KNiIO6 [P312], temperature: 300, mass of: K, mass: 85.5 by Boltzmann equation in r²SCAN+U, with K's mass set to 85.5 -> κC/(κP + κC) at room temperature (phonon BTE, r2SCAN+U, mass substitution on one element) 1.00 %, τ_4ph⁻¹/τ_tot⁻¹ of heat-carrying modes (300 K, BTE, r²SCAN+U, modified mass for one element) 11.0 %, phonon mean free path at 50% cumulative lattice thermal conductivity at room temperature (BTE, r2SCAN+U, one element's mass changed) 18.1 nm, a-axis lattice thermal conductivity at room temperature (BTE, r2SCAN+U, atomic mass of one element modified) 11.56 W m-1 K-1, κ_lat,b(300 K) from r²SCAN+U BTE calculations with the mass of one atomic species changed 11.56 W m-1 K-1, c-axis lattice thermal conductivity at room temperature from the Boltzmann transport equation in r2SCAN+U with the atomic mass of one element modified 1.40 W m-1 K-1